NbZrV2Si4 [Pmm2, orthorhombic] was studied in r2SCAN meta-GGA, where its conventional cell volume equals 121.1 Å³ and its number of atoms in the cell equals 8. Within DFT (PBEsol), RhCo2Ni [P4mm, tetragonal] is found to have a conventional cell volume (Z = 1) of 45.34 Å³. Si5C [P-6m2, hexagonal] was studied in GFN1-xTB (tight binding), where its conventional cell volume (Z = 2) equals 219.1 Å³. In2TeO6 (indium tellurate) [P42/mnm, tetragonal] was studied in r2SCAN meta-GGA, where its conventional cell volume equals 222.5 Å³ and its number of formula units Z equals 2. HoCuAsF [P4/nmm, tetragonal] was studied in r2SCAN meta-GGA, where its conventional cell volume (Z = 2) equals 122.0 Å³. fluorite-type tin dioxide [Fm-3m, cubic] was studied in DFT-LDA, where its conventional cell volume equals 128.6 Å³ and its number of formula units Z equals 4. Within HSE06 hybrid DFT, Ba3Bi2TeO9 [P-3c1, trigonal] is found to have a conventional cell volume (30 atoms) of 493.2 Å³ and a volume per atom of 16.44 Å³. Within r2SCAN meta-GGA, ScAl2B6 [P6/mmm, hexagonal] is found to have a conventional cell volume of 80.37 Å³ and a number of formula units Z of 1. ZrTeHI [R3m, rhombohedral] was studied in SevenNet-0+D3(BJ) (machine-learned potential), where its conventional cell volume (hexagonal axes) equals 260.5 Å³, its number of formula units Z equals 3 and its volume per atom equals 21.71 Å³. LaAgZn [P-6m2] was studied in DFT (PBE), where its conventional cell volume (Z = 1) equals 71.71 Å³. Mg3La3Au2In [P-62m] was studied in DFT (PBEsol), where its conventional cell volume equals 226.5 Å³ and its number of atoms in the cell equals 9. Within TPSSh, Pd3PtAg2S6 [P-3m1, trigonal] is found to have a conventional cell volume of 222.5 Å³ and a number of atoms in the cell of 12. Within r2SCAN meta-GGA, Lu2ZrO5 [P1, triclinic] is found to have a conventional cell volume of 312.5 Å³ and a number of formula units Z of 3. V3Se [I-42m, tetragonal] was studied in HSE06 hybrid DFT, where its conventional cell volume equals 425.5 Å³ and its number of atoms in the cell equals 32. Within PET-OMat-S (machine-learned potential), GaBP2 [P-4m2, tetragonal] is found to have a conventional cell volume of 63.67 Å³ and a number of formula units Z of 1. Within DFT (PBEsol), Fe3Sb [Pm-3m] is found to have a conventional cell volume of 53.30 Å³, a number of atoms in the cell of 4 and a volume per atom of 13.32 Å³. FeB2O4 [P-1, triclinic] was studied in r²SCAN+U, where its conventional cell volume (14 atoms) equals 113.4 Å³. Ca4S3 [Pm-3m, cubic] was studied in vdW-DF3-opt2, where its conventional cell volume (7 atoms) equals 178.0 Å³. Within optB88-vdW, rhombohedral tungsten disulfide is found to have a conventional cell volume (hexagonal axes, 9 atoms) of 165.3 Å³. WSe3 (tungsten triselenide) [P4/nmm, tetragonal] was studied in rev-vdW-DF2, where its conventional cell volume (8 atoms) equals 275.6 Å³. Cs2AuH2 [P4/mnc] was studied in r²SCAN+rVV10, where its conventional cell volume equals 1837 Å³ and its number of atoms in the cell equals 50. Zn4ZrGeSi2N8 [P1, triclinic] was studied in PET-OMat-S (machine-learned potential), where its conventional cell volume equals 186.8 Å³ and its number of atoms in the cell equals 16. PdAu2In [I-4m2] was studied in DFT (PBEsol), where its conventional cell volume (Z = 2) equals 136.3 Å³. Within PET-MAD-S 1.6+D3(BJ) (machine-learned potential), SrIn2S4 (strontium indium sulfide) [I422, tetragonal] is found to have a conventional cell volume (14 atoms) of 358.2 Å³. InAl2GaAs2Sb2 [Pm, monoclinic] was studied in r2SCAN meta-GGA, where its conventional cell volume equals 218.4 Å³ and its number of formula units Z equals 1. MgRuGa [Pmmm, orthorhombic] was studied in r2SCAN meta-GGA, where its conventional cell volume (3 atoms) equals 54.16 Å³. Within r²SCAN+rVV10, CsYbBr3 [Pnma, orthorhombic] is found to have a conventional cell volume (20 atoms) of 716.8 Å³. CdZn3SeTeS2 [Pmm2, orthorhombic] was studied in PET-OMat-S (machine-learned potential), where its conventional cell volume (8 atoms) equals 197.6 Å³. GdW4Si2 [Pnnm] was studied in PBE+U, where its conventional cell volume equals 508.5 Å³ and its number of atoms in the cell equals 28. Within DFT (PBEsol), Ta2WRu2 [I4mm, tetragonal] is found to have a conventional cell volume (Z = 2) of 156.0 Å³. InBiO2 [C2/m, monoclinic] was studied in DFT (PBEsol), where its conventional cell volume equals 133.5 Å³ and its number of formula units Z equals 2. Within DFT (PBE), PbCdS2 [P3m1, trigonal] is found to have a conventional cell volume of 122.9 Å³ and a number of atoms in the cell of 4.